According to anisotropic Eliashberg theory in PBEsol, BiPbAu2Ca2 in P3m1 has an anisotropic Eliashberg Tc of 0.0 K.

At the anisotropic Eliashberg theory in PBEsol level, GaCu2Zr2 in P4/mbm shows an anisotropic Eliashberg Tc of 0.4 K.

At the anisotropic Eliashberg theory in PBEsol level, ScHfRu2 in Fm-3m shows an anisotropic Eliashberg Tc of 0.0 K.

According to anisotropic Eliashberg theory in PBEsol, L10 CdPt has an anisotropic Eliashberg Tc of 0.0 K.

According to anisotropic Eliashberg theory in PBEsol, Mo2PH in P63/mmc has an anisotropic Eliashberg Tc of 0.0 K.

At the anisotropic Eliashberg theory in PBEsol level, InIrSc2 in P4/mmm shows an anisotropic Eliashberg Tc of 0.0 K.

According to anisotropic Eliashberg theory in PBEsol, Al4CuLaSi2 in P4/mmm has an anisotropic Eliashberg Tc of 2.4 K.